Calculated properties

Q: What does r²SCAN give for YbFe4P12 (Im-3)?
A: The total magnetic moment per atom is 0.1 μ_B/atom.

Task: estimate the r²SCAN result for hexagonal Ce2RhSi3 (P6/mmm, No. 191).
Answer: total magnetic moment per atom 0.3 μ_B/atom

Task: estimate the LDA result for monoclinic F6FeY (C2/m, No. 12).
Answer: total magnetic moment per atom 0.6 μ_B/atom

Task: estimate the v2-sregTM result for B2 MnNi (Pm-3m, No. 221) (+1% uniaxial strain along [001]).
Answer: total magnetic moment per atom 2.2 μ_B/atom

Q: What does r2SCAN+rVV10 give for trigonal Se7Sn2 (P-31m, No. 162)?
A: The total magnetic moment per atom is 0.0 μ_B/atom.

Q: What does r²SCAN give for Zr2Ru5Si2Sb (P4/mbm)?
A: The total magnetic moment per atom is 0.0 μ_B/atom.

Task: estimate the r2SCAN+D4 result for rhombohedral AsSb (R3m, No. 160).
Answer: total magnetic moment per atom 0.0 μ_B/atom

Q: What does r²SCAN give for tetragonal Pd2Si2Y (I4/mmm, No. 139)?
A: The total magnetic moment per atom is 0.0 μ_B/atom.

Q: What does r2SCAN+rVV10 give for tetragonal Mg3NiO4Sr4 (P-4m2, No. 115)?
A: The total magnetic moment per atom is 0.0 μ_B/atom.

Task: estimate the r²SCAN result for hexagonal BTe2Ti6 (P-62m, No. 189).
Answer: total magnetic moment per atom 0.1 μ_B/atom

Q: What does r²SCAN give for rhombohedral Mn2Sb3 (R-3c, No. 167)?
A: The total magnetic moment per atom is 0.0 μ_B/atom.

Task: estimate the AM05 result for monoclinic Fe2MgO3 (C2/m, No. 12) (at 3 GPa) (remark: not the ground state).
Answer: total magnetic moment per atom 0.0 μ_B/atom

Q: What does r2SCAN+U+rVV10 give for monoclinic Br6NaRb2Ti (C2/m, No. 12)?
A: The total magnetic moment per atom is 0.1 μ_B/atom.

Task: estimate the r²SCAN result for monoclinic Cu3HfO11Ta3 (C2/c, No. 15).
Answer: total magnetic moment per atom 0.0 μ_B/atom

Task: estimate the PBEsol+SOC result for tetragonal Fe2Ge2U (I4/mmm, No. 139) (+1% uniaxial strain along [001]).
Answer: total magnetic moment per atom 0.2 μ_B/atom

Task: estimate the r2SCAN+rVV10 result for Rb3Y2NpSe6 (C2/m).
Answer: total magnetic moment per atom 0.0 μ_B/atom